DFT results

According to HSE06, a neutral vacant antimony site (5-fold site) in a sheet of BiSb2GaSe6 (20-atom cell) (remark: doubtful) has a CBM depth below vacuum of 5.2 eV.